DFT results

Crystal & Symmetry & System & Theory & Remark & Result \\
\hline
monoclinic SrP$_2$ & P2$_1$/c, #14 & electrons & HSE06 with spin–orbit coupling & - & highest power factor over relaxation time (with a coefficient of at least 100 microvolt per K, 300 K) 3.5 ×10¹⁰ W/(m K² s); highest power factor over relaxation time (with a coefficient of at least 100 microvolt per K, 600 K) 15 ×10¹⁰ W/(m K² s) \\
triclinic C$_{16}$H$_{32}$O$_4$ & P-1, #2 & - & HSE06 hybrid DFT & - & calculated band gap 6.48 eV \\
cubic CaF$_2$ & Fm-3m, #225 & substitutional oxygen impurity at the fluorine site complexed with a substitutional oxygen impurity at the fluorine site & r2SCAN meta-GGA & the host may rearrange around O_F(+1) & binding energy (positive if they attract) (O_F(+1) + O_F(+1) → O_F–O_F(+2)) 3.97 eV; binding energy (positive if they attract) (O_F(0) + O_F(+1) → O_F–O_F(+1)) 3.68 eV \\
Ra2SrSe3 & P-3m1 & Er on Sr's site & HSE06 hybrid DFT & 4f levels left out & transition level above valence band (+1/0) 2.92 eV; transition level below conduction band (+1/0) 0.04 eV \\
monoclinic La$_3$Cu$_2$Ge$_4$ & C2/m, #12 & uniaxial strain ∥ [100]: +2.4% & r2SCAN meta-GGA & - & volume 22.7 Å³ per atom \\
monoclinic Ga$_4$NbO$_8$ & C2/m, #12 & - & r²SCAN and PBEsol+U & - & strongest infrared line 393 cm-1; strongest infrared line's intensity 2428 km/mol; total infrared intensity 10659 km/mol; highest polar longitudinal frequency 804 cm-1 \\
bilayer of AlSiTe$_3$ & - & - & r²SCAN+rVV10 & this method failed a lab check: work of separation & work of separation 0.25 J/m² \\
orthorhombic LaY$_2$Ni$_3$In$_3$ & Amm2, #38 & - & r2SCAN meta-GGA & - & field gradient Vzz (La) -6.64 ×10²¹ V/m²; field gradient's asymmetry (La) 0.33; quadrupole coupling size (La) 33.1 MHz; highest NQR line (La) 7.01 MHz; field gradient Vzz (Y) 1.51 ×10²¹ V/m²; field gradient's asymmetry (Y) 0.75 \\
monoclinic ScZr$_4$Ir$_2$Cu$_3$Sn$_5$ & C2, #5 & neutral copper-site vacancy, at the Cu-rich extreme & r2SCAN meta-GGA & - & defect formation energy 1.59 eV \\
monoclinic Y$_6$CS$_2$ & C2/m, #12 & - & r²SCAN+rVV10 & - & elastic constant (C44) 30.5 GPa; elastic constant (C55) 43.1 GPa; elastic constant (C66) 36.3 GPa; elastic constant (C15) -8.0 GPa; elastic constant (C25) 4.9 GPa; elastic constant (C35) 9.5 GPa \\
rhombohedral TlNbO$_3$ & R-3, #148 & - & r²SCAN+rVV10 & - & layer electron affinity 2.07 eV; layer thickness between outermost nuclei 5.16 Å; layer strain when freed -1.0 %; layer spacing in the crystal 6.61 Å; shortest contact between layers 3.35 Å \\
Ge5SSe3Te & R3m & - & PET-OMAD-S (machine-learned potential) & - & elastic constant C44 36.77 GPa; Poisson's ratio (Hill average) 0.256; longitudinal speed of sound in a polycrystal 3.693 km/s; transverse speed of sound in a polycrystal 2.116 km/s; elastic Debye temperature 248.7 K \\